DFT results

[r2SCAN meta-GGA] BeGeAsP (I2_12_12_1, #24): slope of E_g(T) at T = 300 K = -0.26 meV/K, zero-point renormalization of the band gap = -60 meV, total bandgap shift (zero-point + thermal) at 300 K = -109 meV, temperature-induced bandgap shift from 0 K to 300 K = -49 meV, orientationally averaged clamped-ion permittivity = 10.30
[MACE-MPA-0 (machine-learned potential)] ZrRuMnAl (F-43m, #216): polycrystalline longitudinal sound velocity = 5.899 km/s, shear sound speed (polycrystalline) = 3.342 km/s, Debye temperature from elastic constants = 442.6 K
[PET-OMAD-S+D3(BJ) (machine-learned potential)] ordered Al0.2Ga0.8N (I4/m, #87): heat of formation = -0.5 eV atom⁻¹
[r2SCAN+rVV10] Ag2CdSiTe4 (I-4, #82), (101) face: specific surface energy = 0.4 J m⁻²
[r2SCAN meta-GGA] MAX-phase Ti2GeC: atomic volume = 13 Å^3/atom
[r2SCAN with HSE06 band edges] ScAlTeO6 (P-31c), Al on Sc's site, in the growth that favours it most (remark: further charges may be stable): defect formation energy with E_F halfway between the VBM and CBM = 1.43 eV
[r2SCAN meta-GGA] Sc5Pt4Cu (P4/mmm, #123): partial DOS of Sc 3d states at E_F per eV and Sc atom = 0.53, partial DOS of Pt 5d states at E_F per eV and Pt atom = 0.21, partial DOS of Cu 3d states at E_F per eV and Cu atom = 0.11
[r2SCAN+rVV10] BaPd2Se4 (P2_1/m, #11), (201) face, terminated by 3 Se, with BaPdSe beneath: specific surface energy = 0.8 J m⁻²
[r2SCAN + SOC] KTlCO3 (C2/c): valence-band spin splitting Δ_v = 0.00 meV, linear spin-splitting coefficient for holes = 0.00 eV Å, conduction band spin-splitting energy = 0.00 meV, k-linear conduction-band spin-splitting coefficient = 0.00 eV Å
[MS-PBEl] In2Au3As5 (R3m, #160), same cell size and shape as In2Au3Sb5: theoretical VBM–CBM gap = 0.0 eV
[r2SCAN meta-GGA] Sr2Pd3 (Immm, #71): product of resistivity and electron mean free path along the least favourable axis = 43.6 ×10⁻¹⁶ Ω m²
[r2SCAN meta-GGA] Y5Au2Si2 (Cmce, #64): D(E_F) = 0.71 per eV per atom
[PBEsol+D3] InGaSSe2 (R3m, #160): lowest q = 0 optical phonon frequency ν_opt (minus sign if imaginary) = 33.59 cm^-1
[r2SCAN + SOC] BaRh2Ge2 (I4/mmm, #139) (remark: The undoped crystal's own electrons and holes change the coefficient by 10 μV/K or more up to 10²¹ per cm³ at 300 K, up to 10²¹ at 600 K and up to 10²¹ at 900 K, and the second set's often at heavier doping and lower temperature too. Those values, of which some even have their sign reversed, hang on the overlap, and on giving electrons and holes the same relaxation time. HSE06 gives these bands no gap): S (undoped, 300 K) = -1 μV/K, S (undoped, 600 K) = -3 μV/K, S (undoped, 900 K) = -5 μV/K
[r2SCAN+rVV10] AsP (R-3m, #166), T = 300 K: median phonon group velocity (heat-carrying modes, κ_max direction) = 2.2 km/s, median phonon scattering time for heat-carrying modes in the direction of best heat conduction = 19 ps
[r2SCAN meta-GGA] Sr2Cu3AuAl4 (P-4m2, #115): electric field gradient V_zz at Sr = 1.08 ×10²¹ V/m², (V_xx − V_yy)/V_zz at the Sr site = 0.00, Sr quadrupolar coupling magnitude = 7.98 MHz, highest Sr NQR frequency = 1.33 MHz
[r2SCAN meta-GGA] C40 TiSi2 (P6_222, #180), (0001) face, TiSi2-terminated, with TiSi2 beneath: mean of the two principal surface stresses (tension positive) = 3.3 N/m
[r2SCAN meta-GGA] Cu2GeS3 (Cmc2_1, #36): upper bound on the polarization switching barrier = 174 meV/atom, upper bound on the polar well depth = 174 meV/atom, excess energy of the non-polar reference phase over the polar crystal = 174 meV/atom
[r2SCAN meta-GGA] Ta2VN3 (Cm, #8), same cell size and shape as Ta2NbN3: mean nearest-neighbour (NN) spacing = 2.198 angstrom, average distance from the V site to its 6 nearest neighbors = 2.220 angstrom
[HSE06 hybrid DFT] K5V3Br12 (P-62m, #189): theoretical VBM–CBM gap = 0.0 eV
[r2SCAN meta-GGA] WS2 (P63/mmc), H migration by the interstitial mechanism, bulk 2H, charge -1 (remark: r2SCAN's barrier changed by -0.10 eV from the smaller supercell to the larger, so it may not be converged in the cell's size): barrier to migration along the (0 0 1) plane = 0.36 eV, activation barrier for 3D migration (upper bound) = 1.20 eV
[r2SCAN meta-GGA] La2FePdGe4 (Amm2, #38): D_calc = 7.32 g cm⁻³
[r2SCAN meta-GGA] YScO3 (R-3, #148), (10-11) face, O-terminated, with Sc beneath: height of occupied surface states above the valence-band maximum (VBM) = 0.23 eV, E_CBM − E_SS (lowest unoccupied surface state) = 0.26 eV, mean of the two principal surface stresses (tension positive) = -1.0 N/m
[r2SCAN meta-GGA] Pb3Ga3Ge2SbO14 (P321, #150): NLO coefficient d_powder = 2.89 pm/V, maximum SHG coefficient d for parallel pump and harmonic polarizations = 4.19 pm/V, nonlinear optical Miller delta δ_M = 0.096 pm/V